First-principles data

| formula | symmetry | system | method | remark | result |
|---|---|---|---|---|---|
| BaSiS3 | C2/m | - | MACE-MPA-0 (machine-learned potential) | - | minimum optical phonon frequency ω_min at the Γ point (imaginary modes negative) 48.02 cm⁻¹ |
| C6H16Al2Cl4N2 | P-1 | at 1.5 GPa | r2SCAN+D3(BJ) | - | minimum optical phonon frequency ω_min at the Γ point (imaginary modes negative) 60.92 cm⁻¹ |
| CdHg4SSe4 | I-4m2 | - | DFT-r2SCAN | - | minimum optical phonon frequency ω_min at the Γ point (imaginary modes negative) 15.93 cm⁻¹ |
| Lu2SbO2 | I4/mmm | - | DFT-PBEsol | - | minimum optical phonon frequency ω_min at the Γ point (imaginary modes negative) 62.92 cm⁻¹ |
| NaInSnF6 (sodium indium tin fluoride) | P312 | +0.5% (0001) biaxial strain | SevenNet-0 (machine-learned potential) | - | minimum optical phonon frequency ω_min at the Γ point (imaginary modes negative) 49.82 cm⁻¹ |
| CsClF6 | R-3 | +1.6% biaxial (0001) strain at constant perpendicular cell length | DFT-r2SCAN | - | minimum optical phonon frequency ω_min at the Γ point (imaginary modes negative) 51.61 cm⁻¹; ε_∞ (isotropic average) 2.365; n_avg (long-wavelength limit, mean over directions) 1.538; optical anisotropy Δn (n_e − n_o) 0.021 |
| Tl2SiCl6 | Fm-3m | - | WC | - | minimum optical phonon frequency ω_min at the Γ point (imaginary modes negative) 34.82 cm⁻¹ |
| ScRhPd2 intermetallic | P4/mmm | - | DFT (LDA) | - | minimum optical phonon frequency ω_min at the Γ point (imaginary modes negative) 146.0 cm⁻¹ |
| C2HgN2Te2 | P21/c | - | PET-MAD-S 1.6+D3(BJ) (machine-learned potential) | doubtful: it relaxed to a cell whose proportions differ from the given one's by over 8% | minimum optical phonon frequency ω_min at the Γ point (imaginary modes negative) 22.04 cm⁻¹ |
| NiTi | P21/m | +1% uniaxial strain along [100] | DFT-HSE06 | - | minimum optical phonon frequency ω_min at the Γ point (imaginary modes negative) 157.8 cm⁻¹ |
| MgHgS2 | R-3m | - | vdW-DF-C09 | - | minimum optical phonon frequency ω_min at the Γ point (imaginary modes negative) 73.58 cm⁻¹ |
| Ti3MoSi2 | Fmm2 | +1% uniaxial strain along [010] | DFT-r2SCAN | - | minimum optical phonon frequency ω_min at the Γ point (imaginary modes negative) 167.6 cm⁻¹ |
| BeCd5S6 | P3m1 | - | SevenNet-l3i5 (machine-learned potential) | - | minimum optical phonon frequency ω_min at the Γ point (imaginary modes negative) 23.56 cm⁻¹ |
| Cu2InBSe4 | I-4 | - | SevenNet-l3i5+D3(BJ) (machine-learned potential) | - | minimum optical phonon frequency ω_min at the Γ point (imaginary modes negative) 49.66 cm⁻¹ |
| Mo2Pb3Sb (molybdenum lead antimonide) | Fmm2 | - | DFT (LDA) | - | minimum optical phonon frequency ω_min at the Γ point (imaginary modes negative) 12.34 cm⁻¹ |
| beryllium sulfide (BeS) | P-3m1 | -3% (0001) biaxial strain | SevenNet-0+D3(BJ) (machine-learned potential) | - | minimum optical phonon frequency ω_min at the Γ point (imaginary modes negative) 167.3 cm⁻¹ |
| CsRhS2 (cesium rhodium sulfide) | R-3m | - | PET-MAD-S 1.6 (machine-learned potential) | - | minimum optical phonon frequency ω_min at the Γ point (imaginary modes negative) 65.96 cm⁻¹; directionally averaged lattice thermal conductivity κ_L at room temperature 5.832 W m-1 K-1; κ_L perpendicular to c at room temperature 7.627 W m-1 K-1; c-axis component of the lattice thermal conductivity tensor at room temperature 2.241 W m-1 K-1; average lattice thermal conductivity of the isotopically pure crystal at room temperature 5.848 W m-1 K-1 |
| TaVN (tantalum vanadium nitride) | P-3m1 | - | PET-MAD-S 1.6 (machine-learned potential) | - | minimum optical phonon frequency ω_min at the Γ point (imaginary modes negative) 48.51 cm⁻¹ |
| tin(IV) fluoride (SnF4) | I-43m | - | PET-OMat-S+D3(BJ) (machine-learned potential) | - | minimum optical phonon frequency ω_min at the Γ point (imaginary modes negative) 66.52 cm⁻¹ |
| In6NP4As | P3m1 | at 1 GPa | DFT-r2SCAN | - | minimum optical phonon frequency ω_min at the Γ point (imaginary modes negative) 31.85 cm⁻¹ |
| Ga2Al3Sb5 (gallium aluminum antimonide) | I-4m2 | - | PET-MAD-S 1.6 (machine-learned potential) | - | minimum optical phonon frequency ω_min at the Γ point (imaginary modes negative) 44.70 cm⁻¹; directionally averaged lattice thermal conductivity κ_L at room temperature 31.72 W m-1 K-1; κ_L perpendicular to c at room temperature 35.55 W m-1 K-1; average lattice thermal conductivity of the isotopically pure crystal at room temperature 32.23 W m-1 K-1 |
| nickel disulfide (NiS2) | P-3m1 | - | rVV10 | - | minimum optical phonon frequency ω_min at the Γ point (imaginary modes negative) 216.5 cm⁻¹ |
| CaZnP (calcium zinc phosphide) | C2/m | uniaxially strained by +3% along [010], zero transverse strain | DFT-HSE06 | - | minimum optical phonon frequency ω_min at the Γ point (imaginary modes negative) 121.3 cm⁻¹ |
| Mg2Cu2Al | Immm | - | MACE-MPA-0 (machine-learned potential) | - | minimum optical phonon frequency ω_min at the Γ point (imaginary modes negative) 89.66 cm⁻¹ |